Computed values

AgCrHfS4 [Imma] / r²SCAN / antiferromagnetic-to-paramagnetic transition temperature: 70 K / T<sub>MFA</sub>: 121 K / Weiss temperature θ<sub>W</sub>: 51 K / magnon bandwidth: 39 meV / fastest spin-wave speed: 5.4 km/s / magnon velocity (minimum): 3.4 km/s
Rh<sub>3</sub>Np [Pm-3m] / r²SCAN / D(E<sub>F</sub>) with spin-orbit interaction: 1.27 per eV per atom
MgCu<sub>2</sub>SiSe<sub>2</sub>S<sub>2</sub>(30-1) [C2], CuSeS-terminated, with MgSi beneath / r²SCAN / surface energy per unit area: 0.55 J/m2
Zn<sub>2</sub>Ag<sub>2</sub>Y<sub>3</sub> [C2/m] / r²SCAN / electric field gradient (EFG) V<sub>zz</sub> at silver nuclei: 1.98 ×10²¹ V/m² / η<sub>Q</sub>(Ag): 0.75 / electric field gradient (EFG) V<sub>zz</sub> at zinc nuclei: 1.97 ×10²¹ V/m² / η<sub>Q</sub>(Zn): 0.74 / absolute value of eQV_zz/h at the zinc nucleus: 5.80 MHz / highest pure quadrupole resonance frequency of zinc: 1.60 MHz
PbAg<sub>8</sub>Na<sub>3</sub> [R3m] / r²SCAN / formation energy per atom: -0.05 eV/atom
Sr<sub>10</sub>N<sub>5</sub>Br<sub>4</sub>Cl [R-3m] / r²SCAN / formation energy per atom: -1.55 eV/atom
VLi<sub>2</sub>CsO<sub>4</sub> [I-42m] / r²SCAN / softest optical mode frequency at q = 0 (negative if unstable): -76.62 1/cm / orientationally averaged electronic relative permittivity ε<sub>r</sub>,∞: 3.158 / orientationally averaged refractive index in the long-wavelength limit: 1.777 / birefringence Δn (n<sub>e</sub> − n<sub>o</sub>): 0.031
BaAl4Se7 [Pc] / r²SCAN+rVV10 / single-crystal elastic constant C44: 8.3 GPa / single-crystal elastic constant C55: 22.5 GPa / single-crystal elastic constant C66: 18.4 GPa / single-crystal elastic constant C15: -0.2 GPa / single-crystal elastic constant C25: 0.6 GPa / single-crystal elastic constant C35: -0.6 GPa
β-AuTi<sub>3</sub> [Pm-3n] / r²SCAN / L*: 84 / a* value: 1 / b*: 12 / C*: 12
Rh<sub>6</sub>Y<sub>2</sub>B [Fm-3m] / r²SCAN / Y 4d electron count per atom (filled states): 2.1 / occupied Y 4d band center relative to the Fermi level: -2.54 eV / Rh 4d electron count per atom (filled states): 8.2 / occupied Rh 4d band center relative to the Fermi level: -2.42 eV / B 2p electron count per atom (filled states): 2.4 / occupied B 2p band center relative to the Fermi level: -4.44 eV
NaGe<sub>3</sub>SbTe<sub>5</sub> [R3m] / r²SCAN+rVV10 (remark: with spin-orbit coupling) / energy above the lowest-energy combination of other phases: 34 meV/atom
K<sub>2</sub>Se<sub>3</sub> [Cmc2<sub>1</sub>] / HSE / electronic dielectric constant: 5.07 / index of refraction: 2.25 / refractive index anisotropy (Δn): 0.727 / optical reflectivity at photon energies below E<sub>g</sub>: 0.148 / α<sub>e</sub>: 20.5 Å³ per formula unit